hexagonal AsPd$_6$Sn$_2$ (space group No. 189), Sn-119 Moessbauer spectrometry; DFT-r2SCAN; Sn isomer shift relative to CaSnO$_3$ or SnO$_2$ 1.63 mm/s; nuclear quadrupole splitting of Sn -1.03 mm/s; principal EFG component V$_{zz}$ at the Sn site 12.5 ×10²¹ V/m²; asymmetry parameter of the electric field gradient at Sn 0.00
cubic FeRuSnTi (space group No. 216), Sn-119 Moessbauer spectrometry; DFT-r2SCAN; Sn isomer shift relative to CaSnO$_3$ or SnO$_2$ 1.19 mm/s; nuclear quadrupole splitting of Sn 0.01 mm/s; principal EFG component V$_{zz}$ at the Sn site -0.156 ×10²¹ V/m²; asymmetry parameter of the electric field gradient at Sn 0.00
tetragonal HfSnY (space group No. 129), Sn-119 Moessbauer spectrometry; DFT-r2SCAN; Sn isomer shift relative to CaSnO$_3$ or SnO$_2$ 1.66 mm/s; nuclear quadrupole splitting of Sn -0.05 mm/s; principal EFG component V$_{zz}$ at the Sn site 0.58 ×10²¹ V/m²; asymmetry parameter of the electric field gradient at Sn 0.00
tetragonal Cl$_4$KRbSn (space group No. 107), Sn-119 Moessbauer spectrometry; r²SCAN+rVV10; Sn isomer shift relative to CaSnO$_3$ or SnO$_2$ 4.23 mm/s; nuclear quadrupole splitting of Sn 0.13 mm/s; principal EFG component V$_{zz}$ at the Sn site -1.51 ×10²¹ V/m²; asymmetry parameter of the electric field gradient at Sn 0.00
orthorhombic BaCuSe$_4$Sn$_2$ (space group No. 63), Sn-119 Moessbauer spectrometry; r²SCAN+rVV10; Sn isomer shift relative to CaSnO$_3$ or SnO$_2$ 3.31 mm/s; nuclear quadrupole splitting of Sn 0.24 mm/s; principal EFG component V$_{zz}$ at the Sn site -2.75 ×10²¹ V/m²; asymmetry parameter of the electric field gradient at Sn 0.48